compound & space group & case & functional & distance from calcium to the furthest atom in its first coordination sphere [Å] & dilatation ΔV/V [%] \\
\hline
BaCa3Sn2Sb4 & C2 & at 1 GPa & r2SCAN & 3.487 & -2.239 \\